1. Na2Mg(CO3)2 (R-3): LAK unit cell volume (hexagonal axes) 338.2 Å³, number of atoms in the cell 33
2. monoclinic Sn2Si3 (Cm): PET-OMAD-S (machine-learned potential) unit cell volume (20 atoms) 499.8 Å³